We ran r2SCAN+U+rVV10 on triclinic Fe$_5$(TeO$_3$)$_6$Cl$_2$ in P1 and found that its Fe 3d PDOS per atom integrated over occupied states is 5.7, its centroid of the occupied Fe 3d PDOS (E$_{VBM}$ = 0) is -6.45 eV, its Te 5s PDOS per atom integrated over occupied states is 1.4, its centroid of the occupied Te 5s PDOS (E$_{VBM}$ = 0) is -9.48 eV, its Te 5p PDOS per atom integrated over occupied states is 1.9 and its centroid of the occupied Te 5p PDOS (E$_{VBM}$ = 0) is -5.72 eV.